DFT results

[PET-MAD-S 1.6 (machine-learned potential)] HfTaNbC3 (P3m1, no. 156): softest optical mode frequency at q = 0 (negative if unstable) = 98.96 cm⁻¹